Simulation summary

Q: What does WC give for BaTaO₃ in Pm-3m, cubic?
A: The unit-cell volume is 67.49 Å³, the number of formula units Z is 1 and the volume per atom is 13.50 Å³.

Task: estimate the r²SCAN+D4 result for 1T-TiSe2 in P-3m1.
Answer: unit cell volume 66.99 Å³ and number of atoms in the cell 3

Q: What does PET-OMAD-S+D3(BJ) (machine-learned potential) give for SiBr₄ in I-42m, tetragonal?
A: The cell volume V (10 atoms) is 306.7 Å³.

Task: estimate the r2SCAN result for ErNiSn in P63mc.
Answer: unit cell volume 120.4 Å³, number of atoms in the cell 6 and volume per atom 20.06 Å³

Q: What does r2SCAN give for LaRhGa4SiGe in P4mm?
A: The cell volume (8 atoms) is 149.0 Å³ and the volume per atom is 18.63 Å³.

Q: What does vdW-DF-C09 give for AlSe in R3m?
A: The volume of the unit cell (hexagonal axes, Z = 6) is 296.2 Å³.

Task: estimate the MACE-MPA-0 (machine-learned potential) result for Cd₃HgZnSe₅ in Cm, monoclinic.
Answer: unit-cell volume 579.4 Å³ and number of atoms in the cell 20

Task: estimate the LDA result for Bi4SOSe2Cl4 in Cm.
Answer: cell volume V 605.8 Å³, number of formula units Z 2 and volume per atom 25.24 Å³

Q: What does r2SCAN give for FeBe3 in P4/mmm (remark: not the ground state)?
A: The unit cell volume (4 atoms) is 34.09 Å³.

Task: estimate the r2SCAN result for Li₈B₁₈O in P-3m1, trigonal.
Answer: unit-cell volume 244.1 Å³, number of formula units Z 1 and volume per atom 9.040 Å³

Q: What does SevenNet-0 (machine-learned potential) give for LaScO₃ in P3m1, trigonal?
A: The cell volume V (5 atoms) is 71.28 Å³.

Q: What does r2SCAN give for Ta7Mo in I4/mmm?
A: The volume of the conventional unit cell is 283.9 Å³ and the number of formula units Z is 2.

Task: estimate the r2SCAN result for FeNiRh2 in I4/mmm.
Answer: unit cell volume 101.6 Å³, number of atoms in the cell 8 and volume per atom 12.70 Å³

Task: estimate the HSE06 result for CsRb₂TaS₄ in P2₁3, cubic.
Answer: unit cell volume 1109 Å³ and number of formula units Z 4

Task: estimate the HSE06 result for Sr₂AlTaN₄ in I-4, tetragonal.
Answer: conventional cell volume 249.6 Å³, number of formula units Z 2 and volume per atom 15.60 Å³

Q: What does PBEsol give for AlN in F-43m, cubic?
A: The cell volume V (8 atoms) is 83.90 Å³ and the volume per atom is 10.49 Å³.